First-principles data

When ordered Mg<sub>0.5</sub>Hg<sub>0.5</sub>O (space group R-3m, rhombohedral) (+2% uniaxial strain along [1-100]) is calculated with HSE, the mean transverse strain is -0.360 %.
As measured, ThS2 (Pnma) has a Debye temperature of 380 K (PbCl2 type, calorimetric, derived from heat capacity at 51 to 298 K). We ran r²SCAN on cotunnite-type ThS<sub>2</sub> and found that its highest phonon frequency is 343 cm-1, its highest longitudinal phonon frequency at gamma is 343 cm-1, its mean phonon frequency is 186 cm-1, its Debye temperature of the mean phonon frequency is 357 K, its widest phonon gap is 0 cm-1 and its zero point energy is 34.6 meV/atom.
We ran r²SCAN on Gd<sub>2</sub>SnS<sub>5</sub> (space group Pbam, orthorhombic) and found that its rms displacement along one axis at 298 K (Gd) is 0.084 Å, its rms displacement along one axis at 298 K (Sn) is 0.081 Å and its rms displacement along one axis at 298 K (S) is 0.084 Å.
We ran r²SCAN on PrGaO3 (space group Pnma) and found that its rms displacement at 298 K (Pr, a) is 0.071 Å, its rms displacement at 298 K (Pr, b) is 0.065 Å, its rms displacement at 298 K (Pr, c) is 0.067 Å, its rms displacement at 298 K (Ga, a) is 0.059 Å, its rms displacement at 298 K (Ga, b) is 0.058 Å and its rms displacement at 298 K (Ga, c) is 0.058 Å.
We ran r²SCAN on MgRhP (space group Pnma, orthorhombic) and found that its unscreened plasma energy of free electrons is 3.82 eV, its least unscreened plasma energy over polarisations is 2.91 eV, its lowest plasmon is 19.75 eV, its plasmonic quality −ε1/ε2 at 633 nm is 0.16, its sunlight absorbed by an opaque piece is 49 % and its daylight through a 10 nm film is 39 %.
When Tl3(HSeO4)(SeO4) (space group Cm) is calculated with r²SCAN, the r2SCAN gap without the coupling is 3.96 eV.
We ran r²SCAN on Co3Al2B2 (space group Cmmm) and found that its elastic constant (C11) is 357 GPa, its elastic constant (C12) is 157 GPa, its elastic constant (C13) is 141 GPa, its elastic constant (C22) is 335 GPa, its elastic constant (C23) is 117 GPa and its elastic constant (C33) is 336 GPa.
We ran HSE on a Sc vacancy (VSc) in ScSiTe<sub>3</sub> (space group P-31m, trigonal) (remark: further charges may be stable) and found that its transition level above valence band (-2/-3) is 1.22 eV and its transition level below conduction band (-2/-3) is 0.02 eV.